Calculated properties

With r2SCAN, we obtain for rhombohedral Ca2RuIn (#166) a conventional cell volume (hexagonal axes) of 6408 Å³ and a number of atoms in the cell of 240. With HSE06, we obtain for monoclinic Cu2CdSiS2Te2 (#5) a unit cell volume (16 atoms) of 376.4 Å³. With vdW-DF2, we obtain for monoclinic KSi2P3 (#15) a unit-cell volume of 2302 Å³ and a number of formula units Z of 16. With PBE, we obtain for cubic ordered AlSb0.25P0.75 (#215) a conventional cell volume of 183.4 Å³ and a number of atoms in the cell of 8. With PBEsol, we obtain for hexagonal HfTaN2 (#187) a volume of the conventional unit cell of 43.40 Å³ and a number of atoms in the cell of 4. With PBEsol, we obtain for tetragonal Au2PdIn (#123) a unit-cell volume of 68.10 Å³, a number of formula units Z of 1 and a volume per atom of 17.03 Å³. With PBEsol, we obtain for tetragonal YCo2Ge2 (#139) a unit cell volume of 152.6 Å³ and a number of atoms in the cell of 10. Calculations on orthorhombic Sc3W2Se (#71) with r2SCAN yield a unit cell volume of 237.6 Å³ and a number of atoms in the cell of 12. Calculations on trigonal Li2GaO2F (#164) with LAK yield a cell volume of 52.14 Å³ and a number of formula units Z of 1. With r2SCAN, we obtain for tetragonal BaLa2PtO5 (#127) a cell volume V of 283.7 Å³, a number of atoms in the cell of 18 and a volume per atom of 15.76 Å³. Calculations on monoclinic NbVAs2Te2 (#15) with PBEsol yield a unit cell volume of 473.7 Å³ and a number of formula units Z of 4. Calculations on trigonal HfZr2SiC4 (#156) with LDA yield a unit cell volume of 113.5 Å³ and a number of atoms in the cell of 8. Calculations on rhombohedral YCrF6 (#148) with PBE0 yield a cell volume (hexagonal axes, 24 atoms) of 405.6 Å³. With r2SCAN, we obtain for La2Pd5Pt5 (Pmmm) a unit-cell volume of 221.9 Å³, a number of formula units Z of 1 and a volume per atom of 18.49 Å³. With r2SCAN+D4, we obtain for GaN5S5Cl4 (P1) a conventional cell volume of 324.0 Å³ and a number of formula units Z of 1. Calculations on orthorhombic CoNi2Si6 (#71) with LDA yield a volume of the unit cell (Z = 2) of 222.8 Å³ and a volume per atom of 12.38 Å³. Calculations on tetragonal Cu4GeO4 (#86) with r2SCAN yield a unit-cell volume (18 atoms) of 216.9 Å³. With r2SCAN, we obtain for orthorhombic Ti4PdC2 (#63) a cell volume (Z = 4) of 364.8 Å³. Calculations on La7Co4InGe12 (P4/m) with r2SCAN yield a volume of the conventional unit cell (24 atoms) of 504.0 Å³ and a volume per atom of 21.00 Å³. Calculations on double perovskite Ba2NiMoO6 with r2SCAN+U yield a cell volume V of 525.2 Å³ and a number of formula units Z of 4. With r2SCAN, we obtain for trigonal C7Ge4Si (#156) a unit-cell volume of 135.5 Å³ and a number of formula units Z of 1. With r2SCAN, we obtain for monoclinic Sc6InGa2S3 (#12) a cell volume V (24 atoms) of 474.1 Å³ and a volume per atom of 19.75 Å³. Calculations on monoclinic Cr2VO5 (#15) with r2SCAN+U yield a conventional cell volume (Z = 20) of 1571 Å³ and a volume per atom of 9.820 Å³. Calculations on trigonal Ni4Ga5Sb (#156) with r2SCAN yield a volume of the unit cell of 143.7 Å³ and a number of atoms in the cell of 10. With r2SCAN+rVV10, we obtain for half-Heusler zirconium nickel stannide (#216) a volume of the unit cell (Z = 4) of 226.3 Å³. With LDA, we obtain for Li2AuAgSn2 (P-6m2) a unit-cell volume (6 atoms) of 110.4 Å³. Calculations on tetragonal ordered Co2FeSi0.75Ge0.25 (#123) with PBEsol yield a cell volume of 172.2 Å³ and a number of atoms in the cell of 16. Calculations on α-zirconium nitride bromide with r2SCAN+rVV10 yield a cell volume (Z = 2) of 128.9 Å³ and a volume per atom of 21.49 Å³. Calculations on B1 potassium fluoride with PBE yield a unit cell volume of 159.4 Å³ and a number of atoms in the cell of 8. Calculations on hexagonal ordered In0.5Ga0.5Te (#187) with LDA yield a unit cell volume (8 atoms) of 246.4 Å³. Calculations on rhombohedral TlAsS2 (#160) with HSE06 yield a unit cell volume (hexagonal axes) of 280.2 Å³ and a number of formula units Z of 3. With PET-OMAD-S (machine-learned potential), we obtain for rhombohedral Li2HfWO6 (#148) a unit cell volume (hexagonal axes, Z = 3) of 320.9 Å³ and a volume per atom of 10.70 Å³.